Q: What does DFT-r2SCAN give for Cu4ZrO4 (space group R-3m, rhombohedral)?
A: The theoretical density is 6.45 g/cm³, the energy relative to the most stable decomposition products is 288 meV atom⁻¹, the energy of cohesion is 4.93 eV atom⁻¹ and the D(EF) is 0.16 per eV per atom.

Q: What does r2SCAN+rVV10 give for In3Ga3As2Se6 (space group Pm, monoclinic)?
A: The theoretical density is 5.23 g/cm³, the energy relative to the most stable decomposition products is 27 meV atom⁻¹ and the energy of cohesion is 3.40 eV atom⁻¹.